Simulation summary

Crystal & Space group & Functional & Onset of direct absorption at 1 per μm [eV] & Calculated onset above band gap [eV] & Onset of direct absorption at 10 per μm [eV] & Direct absorption at 589 nm [per μm] & Efficiency of an ideal solar cell 0.5 μm thick by direct absorption [%] \\
\hline
C3H7ClN8 & P-1 & r2SCAN+rVV10 shifted to the HSE06 gap & 5.38 & 0.13 & 5.42 & 0.00 & 0.0 \\
rubidium chromium molybdenum oxide RbCrMo2O8 & P-3m1 & r2SCAN+U shifted to the HSE06 gap & 4.46 & 0.27 & 4.58 & 0.00 & 0.0 \\